Calculated properties

[HSEsol] CuO₂F (C222₁, orthorhombic), cell parameters taken from AuO₂F: theoretical lowest direct band-gap energy E_dir = 1.515 eV
[HSE06] CdBiS2I (C2/m): theoretical lowest direct band-gap energy E_dir = 2.346 eV
[LDA] BeZn₂SeTe₂ (P6₃mc, hexagonal), cell parameters taken from BeZn₂STe₂: theoretical lowest direct band-gap energy E_dir = 0.890 eV
[HISS] ordered In₀.₂₅Al₀.₇₅P (Cm, monoclinic), (010) surface plane, 5.9 Å thick film: theoretical lowest direct band-gap energy E_dir = 2.277 eV
[HSE06+D3(BJ)] C₇H₁₀O₅ (P2₁, monoclinic), 3 GPa: theoretical lowest direct band-gap energy E_dir = 6.269 eV
[DSH] MgS (P42/mnm), on the lattice of MgSe: theoretical lowest direct band-gap energy E_dir = 4.779 eV
[r2SCAN+SOC] SrAl2C2 (P-3m1): theoretical lowest direct band-gap energy E_dir = 1.661 eV
[SCAN+rVV10] Sr₂GeTe₂F₂ (P4̄m2, tetragonal): theoretical lowest direct band-gap energy E_dir = 1.451 eV
[vdW-DF2] C₂H₃N (P2₁/c, monoclinic): theoretical lowest direct band-gap energy E_dir = 6.731 eV
[B3LYP] CN (Pnnm, orthorhombic), [010] axis strained uniaxially by -0.5%: theoretical lowest direct band-gap energy E_dir = 6.543 eV, E_strained − E_unstrained = 0.237 meV atom⁻¹, axial stress under uniaxial loading (tensile positive) = -2.458 GPa
[HSE06] NaCl₃ (R3̄m, rhombohedral), ε = +1% along [11̄00], all other strain components zero: theoretical lowest direct band-gap energy E_dir = 3.952 eV
[HSE06+D3(BJ)] C₂H₂N₄O₁₂ (P2₁/c, monoclinic), biaxial ε_∥ = +1.2%, (010) plane: theoretical lowest direct band-gap energy E_dir = 5.977 eV